First-principles data

Calculations on hexagonal CaPdPb (space group P-62m) with r2SCAN meta-GGA yield an electron–phonon mass-enhancement parameter λ of 0.47, a percentage of the electron-phonon coupling constant λ from the three lowest branches of 30 %, a superconducting transition temperature of 0.46 K, a superconducting critical temperature Tc (anisotropic calculation) of 0.54 K, a critical temperature Tc estimated with McMillan's equation of 0.56 K and a superconducting transition temperature from the Allen–Dynes formula of 0.57 K.